First-principles data

half-Heusler IrSbZr
functional: r²SCAN
remark: signs depend on the cell's orientation
electronic contribution to the Pockels coefficient r41: 0.99 pm/V

LaY7O12 [I212121]
functional: r²SCAN
remark: signs depend on the cell's orientation
electronic contribution to the Pockels coefficient r52: -0.10 pm/V
electronic contribution to the Pockels coefficient r63: -0.10 pm/V
electronic contribution to the Pockels coefficient r41: -0.10 pm/V

melilite-type Ge2MgO7Sr2
functional: r²SCAN
remark: signs depend on the cell's orientation
electronic contribution to the Pockels coefficient r41: -0.07 pm/V
electronic contribution to the Pockels coefficient r63: -0.07 pm/V

AgCuO4Sc2 [No. 187]
functional: r²SCAN
remark: signs depend on the cell's orientation
electronic contribution to the Pockels coefficient r22: 0.09 pm/V

F6Rb2Th [No. 189]
functional: r²SCAN
remark: signs depend on the cell's orientation
electronic contribution to the Pockels coefficient r11: 0.36 pm/V

BeLiSb [No. 186]
functional: r²SCAN
remark: signs depend on the cell's orientation
electronic contribution to the Pockels coefficient r33: 3.59 pm/V
electronic contribution to the Pockels coefficient r51: 0.68 pm/V
electronic contribution to the Pockels coefficient r13: 0.73 pm/V

SrCaSeS [R3m]
functional: r2SCAN and r2SCAN+rVV10
remark: signs depend on the cell's orientation
electronic contribution to the Pockels coefficient r33: -0.02 pm/V
electronic contribution to the Pockels coefficient r22: 0.02 pm/V
electronic contribution to the Pockels coefficient r13: -0.02 pm/V
electronic contribution to the Pockels coefficient r51: -0.02 pm/V

CsGeS4Sm [No. 19]
functional: r2SCAN and r2SCAN+rVV10
remark: signs depend on the cell's orientation
electronic contribution to the Pockels coefficient r52: -0.11 pm/V
electronic contribution to the Pockels coefficient r41: -0.12 pm/V
electronic contribution to the Pockels coefficient r63: -0.09 pm/V

P5Sb [No. 8]
functional: r2SCAN and r2SCAN+rVV10
remark: signs depend on the cell's orientation
electronic contribution to the Pockels coefficient r33: 19.4 pm/V
electronic contribution to the Pockels coefficient r31: -4.64 pm/V
electronic contribution to the Pockels coefficient r11: -3.01 pm/V
electronic contribution to the Pockels coefficient r53: -2.14 pm/V
electronic contribution to the Pockels coefficient r51: 1.33 pm/V
electronic contribution to the Pockels coefficient r13: 1.15 pm/V

Al2O4Sr [No. 5]
functional: r²SCAN
remark: signs depend on the cell's orientation
electronic contribution to the Pockels coefficient r43: -0.26 pm/V
electronic contribution to the Pockels coefficient r22: -0.05 pm/V
electronic contribution to the Pockels coefficient r32: -0.26 pm/V
electronic contribution to the Pockels coefficient r12: 0.04 pm/V
electronic contribution to the Pockels coefficient r41: 0.09 pm/V
electronic contribution to the Pockels coefficient r63: 0.09 pm/V

Ge2HfO8Zr [No. 119]
functional: r²SCAN
remark: signs depend on the cell's orientation
electronic contribution to the Pockels coefficient r51: 0.01 pm/V
electronic contribution to the Pockels coefficient r13: 0.01 pm/V

melilite-type Ba2Ge2OS6Zn
functional: r²SCAN
remark: signs depend on the cell's orientation
electronic contribution to the Pockels coefficient r63: 0.29 pm/V
electronic contribution to the Pockels coefficient r41: 0.28 pm/V

Cd5OS4 [No. 119]
functional: r²SCAN
remark: signs depend on the cell's orientation
electronic contribution to the Pockels coefficient r13: 0.32 pm/V
electronic contribution to the Pockels coefficient r51: 0.32 pm/V

Cu3PS4 [Pmn21]
functional: r²SCAN
remark: signs depend on the cell's orientation
electronic contribution to the Pockels coefficient r33: 1.35 pm/V
electronic contribution to the Pockels coefficient r23: -0.73 pm/V
electronic contribution to the Pockels coefficient r42: -0.69 pm/V
electronic contribution to the Pockels coefficient r51: -0.08 pm/V
electronic contribution to the Pockels coefficient r13: -0.09 pm/V

Cu3NbS2Te2 [No. 35]
functional: r²SCAN
remark: signs depend on the cell's orientation
electronic contribution to the Pockels coefficient r51: -1.87 pm/V
electronic contribution to the Pockels coefficient r33: 1.83 pm/V
electronic contribution to the Pockels coefficient r13: -1.60 pm/V
electronic contribution to the Pockels coefficient r23: 0.52 pm/V
electronic contribution to the Pockels coefficient r42: 0.52 pm/V

Ge3S4Sr [No. 6]
functional: r²SCAN
remark: signs depend on the cell's orientation
electronic contribution to the Pockels coefficient r33: 1.34 pm/V
electronic contribution to the Pockels coefficient r62: 0.40 pm/V
electronic contribution to the Pockels coefficient r23: 0.27 pm/V
electronic contribution to the Pockels coefficient r53: -0.19 pm/V
electronic contribution to the Pockels coefficient r31: -0.17 pm/V
electronic contribution to the Pockels coefficient r51: -0.22 pm/V

melilite-type Be2O7SiY2
functional: r²SCAN
remark: signs depend on the cell's orientation
electronic contribution to the Pockels coefficient r41: -0.16 pm/V
electronic contribution to the Pockels coefficient r63: -0.16 pm/V

HgS3Zn2 [No. 43]
functional: r²SCAN
remark: signs depend on the cell's orientation
electronic contribution to the Pockels coefficient r13: 2.51 pm/V
electronic contribution to the Pockels coefficient r23: -2.52 pm/V
electronic contribution to the Pockels coefficient r51: 2.57 pm/V
electronic contribution to the Pockels coefficient r42: -2.55 pm/V
electronic contribution to the Pockels coefficient r33: -0.01 pm/V

AlBiMg2O6 [No. 146]
functional: r²SCAN
remark: signs depend on the cell's orientation
electronic contribution to the Pockels coefficient r13: 0.11 pm/V
electronic contribution to the Pockels coefficient r22: 1.46 pm/V
electronic contribution to the Pockels coefficient r11: -1.24 pm/V
electronic contribution to the Pockels coefficient r51: 0.11 pm/V
electronic contribution to the Pockels coefficient r33: -1.75 pm/V
electronic contribution to the Pockels coefficient r41: 0.00 pm/V

Cu2ZnZrS4 [I-42m]
functional: r²SCAN
remark: signs depend on the cell's orientation
electronic contribution to the Pockels coefficient r41: -2.27 pm/V
electronic contribution to the Pockels coefficient r63: -2.44 pm/V